compound & space group & method & result \\
\hline
CeSi2P6 & Cmc21 & r²SCAN & energy above hull 0.0 meV/atom; cohesive energy 4.27 eV/atom; density 3.41 g/cm³ \\
ordered Cs$_{1.5}$K$_{0.5}$HgCl$_{4}$ & P$\bar{3}$m1 & r2SCAN+rVV10 & electron effective mass 0.66 m_e \\
K2NiPuO6 & I4/mmm & r2SCAN+U & other spins edge below the valence band top 0.36 eV; other spins edge above the conduction band bottom 1.43 eV \\
SrCo$_{5}$As$_{3}$ & Cmcm & r²SCAN & calculated band gap 0.00 eV \\